{"formula": "K1 Rb1 S1", "sg": "Pnma, orthorhombic", "xc": "PET-OMat-S+D3(BJ) (machine-learned potential)", "cell volume (Z = 4) [Å³]": 379.8}
{"formula": "fibrous red P", "sg": "P-1", "xc": "r²SCAN+rVV10", "cell volume [Å³]": 932.4, "number of atoms in the cell": 42}
{"formula": "vacancy-ordered double perovskite cesium hexachlorostannate(IV)", "xc": "PET-OMAD-S (machine-learned potential)", "cell volume [Å³]": 1108, "number of formula units Z": 4}
{"formula": "Fe1 Sc4 Te1", "sg": "C2/c, monoclinic", "xc": "SevenNet-l3i5 (machine-learned potential)", "cell volume (Z = 4) [Å³]": 517.0}
{"formula": "As2 Cu1 Fe2 H2 O10", "sg": "P-1, triclinic", "xc": "r²SCAN+U", "cell volume (Z = 1) [Å³]": 188.0, "volume per atom [Å³]": 11.06}
{"formula": "As1 In1 Te1 Zn1", "sg": "R3m, rhombohedral", "xc": "r²SCAN+SOC", "cell volume (hexagonal axes) [Å³]": 343.1, "number of formula units Z": 3}
{"formula": "RaMn2Sb2", "sg": "I4/mmm", "xc": "r²SCAN+rVV10", "cell volume (10 atoms) [Å³]": 286.7, "volume per atom [Å³]": 28.67}
{"formula": "zinc tin antimonide (ZnSnSb2)", "sg": "R3m, rhombohedral", "xc": "PET-MAD-S 1.6 (machine-learned potential)", "cell volume (hexagonal axes, 12 atoms) [Å³]": 377.6}
{"formula": "Sn3GeO8", "sg": "C2/m", "xc": "DFT-PBEsol", "cell volume [Å³]": 274.8, "number of atoms in the cell": 24}
{"formula": "B4 Ir9 La3 Pb2", "sg": "P6/mmm, hexagonal", "xc": "DFT-r2SCAN", "cell volume (18 atoms) [Å³]": 292.7}
{"formula": "La4 Sb8 Zn3", "sg": "P-42m, tetragonal", "xc": "r²SCAN+rVV10", "cell volume [Å³]": 409.3, "number of formula units Z": 1}
{"formula": "Cu1 Rh2 Sm2", "sg": "Immm, orthorhombic", "xc": "r²SCAN+rVV10", "cell volume (Z = 2) [Å³]": 197.4, "volume per atom [Å³]": 19.74}
{"formula": "Cl5 Nb1 Te2", "sg": "P-1, triclinic", "xc": "r²SCAN+rVV10", "cell volume [Å³]": 450.4, "number of formula units Z": 2}
{"formula": "Cd1 Sc2", "sg": "Cmcm, orthorhombic", "xc": "DFT-r2SCAN", "cell volume [Å³]": 274.2, "number of formula units Z": 4}
{"formula": "O8 V4 Yb1", "sg": "P2_1/c, monoclinic", "xc": "r²SCAN+U", "cell volume [Å³]": 562.6, "number of formula units Z": 4}
{"formula": "Ni", "sg": "Fm-3m", "xc": "DFT-PBEsol", "cell volume (4 atoms) [Å³]": 41.47}
{"formula": "Ca1 Fe2 O6 Sr1", "sg": "Fm-3m, cubic", "xc": "r²SCAN+U", "cell volume [Å³]": 444.4, "number of atoms in the cell": 40}
{"formula": "As1 In3 P1 Sb1", "sg": "P3m1, trigonal", "xc": "DFT (LDA)", "cell volume [Å³]": 342.6, "number of formula units Z": 2}
{"formula": "N4 Y3 Zr2", "sg": "C2/m, monoclinic", "xc": "DFT-r2SCAN", "cell volume (18 atoms) [Å³]": 275.6}
{"formula": "B12 H10 O24 Zn1", "sg": "P2_1/c, monoclinic", "xc": "r²SCANh", "cell volume [Å³]": 831.9, "number of atoms in the cell": 94}
{"formula": "zinc silicon nitride (ZnSiN2)", "sg": "R3m, rhombohedral", "xc": "SevenNet-0+D3(BJ) (machine-learned potential)", "cell volume (hexagonal axes) [Å³]": 126.8, "number of formula units Z": 3}
{"formula": "Ga1 O3 Y1", "sg": "R-3c, rhombohedral", "xc": "DFT-PBEsol", "cell volume (hexagonal axes, 30 atoms) [Å³]": 327.4}
{"formula": "Cu3 Ta1 Zn2", "sg": "P4/mmm, tetragonal", "xc": "DFT-HSE06", "cell volume [Å³]": 82.02, "number of atoms in the cell": 6}
{"formula": "Ba3 In1 O1", "sg": "Pm-3m, cubic", "xc": "rMS-RPBEl", "cell volume [Å³]": 170.9, "number of atoms in the cell": 5}